First-principles data

amorphous Zn76Hf24 oxide was studied in r2SCAN+rVV10 (remark: a learned potential made the glass), where its average BEC of Hf equals 4.82 e, its average BEC of O equals -2.22 e and its average BEC of Zn equals 2.11 e.